Calculated properties

[PBE+D3(BJ)] ordered Na₀.₂₅Li₀.₇₅Br (Pm-3m): alloy formation enthalpy from the Fm-3m parent compounds NaBr and LiBr = 27.22 meV/atom